Simulation summary

r2SCAN with spin–orbit coupling gives MoTe2 (space group P-6m2) (remark: The undoped crystal's own electrons and holes change the coefficient by 10 μV/K or more up to 10¹⁹ per cm³ at 900 K, and the second set's often at heavier doping and lower temperature too. Those values hang on the gap, and on giving electrons and holes the same relaxation time. r2SCAN usually makes a gap too narrow. HSE06 gives these bands a gap of 1.17 eV) a thermopower S (undoped, a direction, 600 K) of -193 uV/K and a thermopower S (undoped, a direction, 900 K) of -115 uV/K.

r2SCAN+U+rVV10 gives Cu(C2SO4F3)2·4H2O (space group P-1) a saturation magnetization of 0.034 T.

r2SCAN meta-GGA predicts that the barium niobium fluoride BaNbF7 (space group P21/m) has an atomic volume of 14.5 A^3/atom.

r2SCAN+U shifted to the HSE06 gap gives the sodium indium uranium bromide Na2InUBr8 (space group P2/m) a theoretical energy difference ΔE (absorption onset minus band gap) of 0.13 eV, a direct-transition absorption onset at α = 10 × 10⁴ cm⁻¹ of 3.58 eV, a direct contribution to the absorption coefficient at 589 nm of 0.020 per μm and an ideal solar conversion efficiency of a 0.5 micron thick PV cell without phonon-assisted absorption of 13.3 %.